Computed values

* Ba4Cu5Ag (No. 160): r2SCAN meta-GGA conventional cell volume (hexagonal axes, Z = 3) 902.1 Å³
* HfOsBe4 (No. 216): r2SCAN meta-GGA conventional cell volume (24 atoms) 260.6 Å³
* antifluorite Rb2S: revPBE+D3(BJ) conventional cell volume 473.3 Å³, number of formula units Z 4
* Sr2ZrBiO6 (No. 14): MACE-MPA-0 (machine-learned potential) conventional cell volume (20 atoms) 303.9 Å³, volume per atom 15.20 Å³